Calculations on monolayer SiH stacked on monolayer PdSe2 with r2SCAN+rVV10 with HSE06 band edges yield an E_c(top layer) - E_c(bottom layer) of 1.063 eV.
With r2SCAN+rVV10 with HSE06 band edges, we obtain for monolayer TeO2 stacked on monolayer ZrNBr an E_c(top layer) - E_c(bottom layer) of 1.48 eV.